r2SCAN gives LaBiAl2O6 (space group R3, no. 146) a direction-averaged hole mass mh (harmonic mean) of 2.321 m₀. BLYP predicts that VNb3CN3 (space group P3m1, no. 156) has a density of states N(E) averaged over approximately EF ± 0.2 eV of 0.411 states/eV per atom. r2SCAN with spin–orbit coupling predicts that hole carriers in ordered Ga0.5Al0.5P (space group R3m, no. 160) has a maximum S²σ/τ at 300 K of 17 ×10¹⁰ W/(m K² s), a maximum S²σ/τ at 600 K of 50 ×10¹⁰ W/(m K² s) and a maximum S²σ/τ at 900 K of 87 ×10¹⁰ W/(m K² s). PBEsol gives LaTiNi (space group Pnma, no. 62) (remark: without LO-TO splitting) a maximum zone-center phonon frequency (no LO-TO splitting) of 243 cm-1. PBEsol gives Sc2Se2Te (space group Immm) (+1% biaxial strain in the (001) plane) (remark: doubtful) a conduction-band effective mass of 0.43 m₀. optB86b-vdW predicts that ScSe3 (space group Cmcm) has an interlayer slip barrier per unit area of 2.71 meV Å⁻² and an energy barrier for interlayer sliding at the more resistant gap if two exist of 2.71 meV Å⁻². r2SCAN gives VRh6Pd (space group P4/mmm) a K0 of 263 GPa. r2SCAN gives Mg5Au4Bi (space group P4/mmm, no. 123) a width of the hyperbolic frequency range of 0.00 eV and an average interband dielectric loss factor ε″ over the 800–2500 nm band of 49.